Simulation summary

Compound; Space group; Case; Method; Remark; Result; expt.
zinc blende AlN; -; +3% (001) biaxial strain; DSH; -; theoretical bandgap 5.05 eV; unstrained AlN (zincblende, F-43m): band gap 5.34 eV
W2LuCsO8; P2/c, #13; holes in the valence band; r2SCAN with spin–orbit coupling; The holes are so heavy that they may hop rather than move in bands, which the calculation assumes; "Seebeck coefficient (1e+18 cm⁻³ doping, 600 K) 831 uV/K; Seebeck coefficient (1e+19 cm⁻³ doping, 600 K) 632 uV/K; Seebeck coefficient (1e+20 cm⁻³ doping, 600 K) 434 uV/K; Seebeck coefficient (1e+21 cm⁻³ doping, 600 K) 238 uV/K"; -
Li2BaTe2; I4/mmm; -; r2SCAN+rVV10; -; formation energy per atom -1.52 eV per atom; -
MoTe2OF5; P-1; -; r2SCAN+rVV10; -; formation energy per atom -2.03 eV per atom; -
IrNi4La; Cmmm, #65; -; r2SCAN; -; K_0 160 GPa; -
Pb3SbBr3; P21/m; -; r2SCAN+rVV10; -; "mean on-site interatomic force constant (IFC) for Pb 51 N/m; mean on-site interatomic force constant (IFC) for Sb 90 N/m; mean on-site interatomic force constant (IFC) for Br 34 N/m"; -
CuPdSe; C2/m; -; r2SCAN; -; "reflectance (λ = 450 nm) 44 %; reflectance (λ = 550 nm) 42 %; reflectance (λ = 633 nm) 43 %; reflectance (λ = 650 nm) 43 %"; -
Al8PAs6Sb; R3m; -; GFN1-xTB (tight binding); -; average volume per atom 22.0 Å³ per atom; -
NbS; P-6m2, #187; -; r2SCAN; -; magnetic moment 0.00 Bohr magnetons per atom; -
ordered Ba0.8Sr0.2O; I4/m, #87; Li-for-Sr substitution, Δμ at the growth limit of lowest defect ΔH_f; r2SCAN with HSE06 band edges; -; "formation energy (charge +1, Fermi level at VBM) 0.98 eV; formation energy (charge -1, Fermi level at VBM) 2.16 eV"; -
KLi2(OH)3; P21/m; -; HSE06; -; theoretical bandgap 6.62 eV; -
Al2NiTi3O; Fd-3m, #227; -; r2SCAN; -; "V_zz at the O nucleus -0.64 ×10²¹ V/m²; oxygen electric field gradient (EFG) asymmetry parameter 0.00; O NQCC (absolute value) 0.399 MHz; highest-frequency O NQR line 0.120 MHz"; -